With HSE06 + spin-orbit coupling, we obtain for holes in monoclinic Mg2TaN3 (C2/m, No. 12) a thermoelectric power at 900 K and a carrier density of 1e+18 cm⁻³ of 721 μV/K, a thermoelectric power at 900 K and a carrier density of 1e+19 cm⁻³ of 524 μV/K, a thermoelectric power at 900 K and a carrier density of 1e+20 cm⁻³ of 333 μV/K and a thermoelectric power at 900 K and a carrier density of 1e+21 cm⁻³ of 167 μV/K.
Calculations on trigonal SrCuO6I (P312, No. 149) (+0.75% [1-100] uniaxial strain) with r2SCAN (remark: without LO-TO splitting) yield a highest Γ-point phonon frequency of 704 cm-1.